Q: What does r²SCAN give for La2ScCrSe6 [P21/c]?
A: The mean Cr spin moment together with the spin it induces in its surroundings is 3 μ_B.

Q: What does r2SCAN+rVV10 give for AgSeTeY [Cmm2, orthorhombic]?
A: The constant-volume specific heat capacity at 298 K is 0.241 J/g·K.

Task: estimate the r²SCAN result for BRh6Y2 [Fm-3m, cubic].
Answer: imaginary part of the dielectric constant due to interband transitions at 3 eV 12 and imaginary part of the dielectric constant due to interband transitions at 5 eV 11

Task: estimate the r2SCAN+rVV10 with HSE06 band edges result for CaWO4(001) [I41/a] grown on LiCl(100) [Fm-3m].
Answer: valence band offset E_v(CaWO4) − E_v(LiCl) -0.805 eV and conduction band offset E_c(CaWO4) − E_c(LiCl) -3.12 eV